Simulation summary

1. Ni2Te4Br (space group #12): r²SCAN+rVV10 barrier to sliding 2.76 meV/Å², barrier to sliding, at the harder gap if there are two 2.76 meV/Å²
2. Fe(SCN)2 (space group C2/m): r²SCAN+rVV10 barrier to sliding 3.38 meV/Å², barrier to sliding, at the harder gap if there are two 3.38 meV/Å²
3. Ho2SnI2 (holmium tin iodide) (space group #166): r²SCAN+rVV10 barrier to sliding 1.36 meV/Å², barrier to sliding, at the harder gap if there are two 1.36 meV/Å²
4. 2H-VSe2: r²SCAN+rVV10 barrier to sliding 1.45 meV/Å², barrier to sliding, at the harder gap if there are two 1.45 meV/Å²